a 4 nm layer of Ga17In19N36:Be was studied in HSE06 multiphonon and radiative capture coefficients in Shockley-Read-Hall statistics, where its log10 of the nonradiative SRH lifetime equals -9.45 s.